DFT results

crystal & space group & functional & result & experimental value \\
\hline
KTlTiF$_{6}$ & P312, No. 149 & r²SCAN shifted to the HSE06 gap & zero-frequency electronic refractive index 1.56; ε$_{inf}$ 2.44; refractive index at a wavelength of 589 nm 1.58; optical birefringence (λ → ∞) 0.011; 589 nm birefringence 0.011; constringence 37 & - \\
Ca4Al3CrSiBO14 & P1 & r²SCAN+U shifted to the HSE06 gap & zero-frequency electronic refractive index 1.71; ε$_{inf}$ 2.93; refractive index at a wavelength of 589 nm 1.73; optical birefringence (λ → ∞) 0.045; 589 nm birefringence 0.050; constringence 47 & - \\
C$_{7}$H$_{7}$BBr$_{2}$O$_{4}$ & P$\bar{1}$, No. 2 & r²SCAN+rVV10 shifted to the HSE06 gap & zero-frequency electronic refractive index 1.80; ε$_{inf}$ 3.23; refractive index at a wavelength of 589 nm 1.86; optical birefringence (λ → ∞) 0.398; 589 nm birefringence 0.483; constringence 15 & - \\
BaFeF$_{6}$ & I4/mmm, No. 139 & r²SCAN+U shifted to the HSE06 gap & zero-frequency electronic refractive index 1.55; ε$_{inf}$ 2.40; refractive index at a wavelength of 589 nm 1.99; optical birefringence (λ → ∞) 0.036; 589 nm birefringence 0.573; direct absorption edge (α = 1 μm⁻¹) 2.00 eV & - \\
C$_{12}$H$_{18}$ClNO$_{2}$ & P2$_{1}$, No. 4 & r²SCAN+rVV10 shifted to the HSE06 gap & zero-frequency electronic refractive index 1.66; ε$_{inf}$ 2.74; refractive index at a wavelength of 589 nm 1.68; optical birefringence (λ → ∞) 0.131; 589 nm birefringence 0.145; constringence 35 & - \\
CsTlFe$_{2}$Cl$_{8}$ & C2/m, No. 12 & r²SCAN+U+rVV10 shifted to the HSE06 gap & zero-frequency electronic refractive index 1.78; ε$_{inf}$ 3.18; refractive index at a wavelength of 589 nm 1.85; optical birefringence (λ → ∞) 0.050; 589 nm birefringence 0.060; constringence 14 & - \\
Fr$_{2}$RbPuCl$_{6}$ & Fm$\bar{3}$m, No. 225 & r²SCAN+rVV10 shifted to the HSE06 gap & zero-frequency electronic refractive index 1.58; ε$_{inf}$ 2.50; refractive index at a wavelength of 589 nm 1.60; constringence 58; direct absorption edge (α = 1 μm⁻¹) 5.87 eV; calculated E$_{onset}$ − E$_{g}$ 2.10 eV & - \\
OsC$_{3}$O$_{3}$I$_{2}$ & C2/m, No. 12 & r²SCAN+rVV10 shifted to the HSE06 gap & zero-frequency electronic refractive index 2.07; ε$_{inf}$ 4.30; refractive index at a wavelength of 589 nm 2.17; optical birefringence (λ → ∞) 0.092; 589 nm birefringence 0.132; constringence 14 & - \\
TlHgCoCl$_{5}$ & C2/c, No. 15 & r²SCAN+U+rVV10 shifted to the HSE06 gap & zero-frequency electronic refractive index 1.96; ε$_{inf}$ 3.84; refractive index at a wavelength of 589 nm 2.03; optical birefringence (λ → ∞) 0.056; 589 nm birefringence 0.065; constringence 17 & - \\
NbSeI$_{3}$ & C2/c, No. 15 & r²SCAN+rVV10 shifted to the HSE06 gap & zero-frequency electronic refractive index 2.76; ε$_{inf}$ 7.62; refractive index at a wavelength of 589 nm 3.47; optical birefringence (λ → ∞) 0.406; 589 nm birefringence 1.013; direct absorption edge (α = 1 μm⁻¹) 1.64 eV & - \\
C$_{6}$H$_{10}$S$_{2}$ & P2$_{1}$/c, No. 14 & r²SCAN+rVV10 shifted to the HSE06 gap & zero-frequency electronic refractive index 1.77; ε$_{inf}$ 3.15; refractive index at a wavelength of 589 nm 1.81; optical birefringence (λ → ∞) 0.156; 589 nm birefringence 0.176; constringence 28 & - \\
CuZn2AsO6 & C2/c & r²SCAN shifted to the HSE06 gap & zero-frequency electronic refractive index 2.25; ε$_{inf}$ 5.05; refractive index at a wavelength of 589 nm 2.49; optical birefringence (λ → ∞) 0.467; 589 nm birefringence 0.614; direct absorption edge (α = 1 μm⁻¹) 2.45 eV & - \\
CsHgGeSe$_{3}$ & C2/m, No. 12 & r²SCAN+rVV10 shifted to the HSE06 gap & zero-frequency electronic refractive index 2.40; ε$_{inf}$ 5.74; refractive index at a wavelength of 589 nm 2.60; optical birefringence (λ → ∞) 0.303; 589 nm birefringence 0.359; direct absorption edge (α = 1 μm⁻¹) 2.49 eV & - \\
BaYTe2F & P4/mmm, no. 123 & r²SCAN+rVV10 shifted to the HSE06 gap & zero-frequency electronic refractive index 2.47; ε$_{inf}$ 6.11; refractive index at a wavelength of 589 nm 2.90; optical birefringence (λ → ∞) 0.395; 589 nm birefringence 0.785; direct absorption edge (α = 1 μm⁻¹) 2.08 eV & - \\
K$_{2}$VI$_{4}$Br$_{2}$ & C2/m, No. 12 & r²SCAN+U+rVV10 shifted to the HSE06 gap & zero-frequency electronic refractive index 2.48; ε$_{inf}$ 6.15; refractive index at a wavelength of 589 nm 1.71; optical birefringence (λ → ∞) 0.328; 589 nm birefringence 0.389; direct absorption edge (α = 1 μm⁻¹) 1.33 eV & - \\
CdC$_{6}$O$_{4}$Cl$_{2}$·3H$_{2}$O & C2/c, No. 15 & r²SCAN+rVV10 shifted to the HSE06 gap & zero-frequency electronic refractive index 1.87; ε$_{inf}$ 3.50; refractive index at a wavelength of 589 nm 2.03; optical birefringence (λ → ∞) 0.399; 589 nm birefringence 0.559; direct absorption edge (α = 1 μm⁻¹) 2.27 eV & - \\
LiTl$_{2}$AlF$_{6}$ & Fm$\bar{3}$m, No. 225 & r²SCAN shifted to the HSE06 gap & zero-frequency electronic refractive index 1.75; ε$_{inf}$ 3.08; refractive index at a wavelength of 589 nm 1.78; constringence 35; direct absorption edge (α = 1 μm⁻¹) 5.51 eV; calculated E$_{onset}$ − E$_{g}$ 0.00 eV & - \\
RbAs2F7 & P1 & r²SCAN shifted to the HSE06 gap & zero-frequency electronic refractive index 1.50; ε$_{inf}$ 2.25; refractive index at a wavelength of 589 nm 1.51; optical birefringence (λ → ∞) 0.074; 589 nm birefringence 0.080; constringence 50 & - \\
K$_{2}$AuPO$_{4}$ & P2$_{1}$/m, No. 11 & r²SCAN shifted to the HSE06 gap & zero-frequency electronic refractive index 1.79; ε$_{inf}$ 3.20; refractive index at a wavelength of 589 nm 1.85; optical birefringence (λ → ∞) 0.263; 589 nm birefringence 0.350; constringence 18 & - \\
K$_{2}$H$_{2}$P$_{2}$O$_{6}$·2H$_{2}$O & P2$_{1}$/c, No. 14 & r²SCAN shifted to the HSE06 gap & zero-frequency electronic refractive index 1.54; ε$_{inf}$ 2.38; refractive index at a wavelength of 589 nm 1.55; optical birefringence (λ → ∞) 0.033; 589 nm birefringence 0.035; constringence 65 & K2H2P2O6(H2O)2 (phase not stated): refractive index = 1.5314 (at 589 nm, middle principal value, 298 K) \\
Hf$_{3}$SiO$_{8}$ & P$\bar{4}$3m, No. 215 & r²SCAN shifted to the HSE06 gap & zero-frequency electronic refractive index 2.03; ε$_{inf}$ 4.10; refractive index at a wavelength of 589 nm 2.05; constringence 55; direct absorption edge (α = 1 μm⁻¹) 6.09 eV; calculated E$_{onset}$ − E$_{g}$ 0.06 eV & - \\
PbV$_{2}$O$_{6}$ & C2/m, No. 12 & r²SCAN+rVV10 shifted to the HSE06 gap & zero-frequency electronic refractive index 2.29; ε$_{inf}$ 5.24; refractive index at a wavelength of 589 nm 2.41; optical birefringence (λ → ∞) 0.217; 589 nm birefringence 0.262; constringence 14 & - \\
Pb$_{4}$Eu$_{3}$BiO$_{14}$ & R$\bar{3}$m, No. 166 & r²SCAN shifted to the HSE06 gap & zero-frequency electronic refractive index 2.20; ε$_{inf}$ 4.82; refractive index at a wavelength of 589 nm 2.30; optical birefringence (λ → ∞) 0.003; 589 nm birefringence 0.022; direct absorption edge (α = 1 μm⁻¹) 2.60 eV & - \\
Na2Sc2TcO6 & C2/m & r²SCAN shifted to the HSE06 gap & zero-frequency electronic refractive index 1.93; ε$_{inf}$ 3.74; refractive index at a wavelength of 589 nm 1.98; optical birefringence (λ → ∞) 0.187; 589 nm birefringence 0.204; constringence 31 & - \\
Cs$_{4}$Ga$_{2}$Se$_{5}$ & P$\bar{1}$, No. 2 & r²SCAN+rVV10 shifted to the HSE06 gap & zero-frequency electronic refractive index 2.09; ε$_{inf}$ 4.35; refractive index at a wavelength of 589 nm 2.18; optical birefringence (λ → ∞) 0.107; 589 nm birefringence 0.124; constringence 15 & - \\
CsPuGeS4 & P-1 & r²SCAN+rVV10 shifted to the HSE06 gap & zero-frequency electronic refractive index 2.11; ε$_{inf}$ 4.44; refractive index at a wavelength of 589 nm 2.18; optical birefringence (λ → ∞) 0.106; 589 nm birefringence 0.134; constringence 18 & - \\
LiPm$_{2}$FeO$_{6}$ & R$\bar{3}$, No. 148 & r²SCAN+U shifted to the HSE06 gap & zero-frequency electronic refractive index 2.49; ε$_{inf}$ 6.22; refractive index at a wavelength of 589 nm 2.74; optical birefringence (λ → ∞) 0.027; 589 nm birefringence 0.018; direct absorption edge (α = 1 μm⁻¹) 2.82 eV & - \\
C$_{18}$H$_{12}$O$_{6}$Si & P$\bar{1}$, No. 2 & r²SCAN+rVV10 shifted to the HSE06 gap & zero-frequency electronic refractive index 1.80; ε$_{inf}$ 3.25; refractive index at a wavelength of 589 nm 1.87; optical birefringence (λ → ∞) 0.281; 589 nm birefringence 0.321; constringence 17 & - \\
FeWO$_{4}$ & Pbcn, No. 60 & r²SCAN+U shifted to the HSE06 gap & zero-frequency electronic refractive index 2.34; ε$_{inf}$ 5.49; refractive index at a wavelength of 589 nm 2.55; optical birefringence (λ → ∞) 0.218; 589 nm birefringence 0.294; direct absorption edge (α = 1 μm⁻¹) 2.06 eV & FeWO4 (ferberite): refractive index = 2.4 (at 671 nm, Li line) \\
TlAg$_{2}$AuF$_{8}$ & P$\bar{1}$, No. 2 & r²SCAN shifted to the HSE06 gap & zero-frequency electronic refractive index 1.89; ε$_{inf}$ 3.57; refractive index at a wavelength of 589 nm 2.05; optical birefringence (λ → ∞) 0.279; 589 nm birefringence 0.428; direct absorption edge (α = 1 μm⁻¹) 2.56 eV & - \\
DyAl3(BO3)4 & R32 & r²SCAN shifted to the HSE06 gap & zero-frequency electronic refractive index 1.72; ε$_{inf}$ 2.95; refractive index at a wavelength of 589 nm 1.73; optical birefringence (λ → ∞) 0.059; 589 nm birefringence 0.061; constringence 79 & - \\
Rb$_{2}$LiCdBr$_{5}$ & Cmc2$_{1}$, No. 36 & r²SCAN+rVV10 shifted to the HSE06 gap & zero-frequency electronic refractive index 1.76; ε$_{inf}$ 3.10; refractive index at a wavelength of 589 nm 1.80; optical birefringence (λ → ∞) 0.029; 589 nm birefringence 0.032; constringence 31 & - \\